DFT results

Within r2SCAN+U+rVV10, Cl<sub>5</sub>Co<sub>2</sub>HK<sub>2</sub> in Pmm2, no. 25 is found to have a unit cell volume (Z = 1) of 205.2 Å³.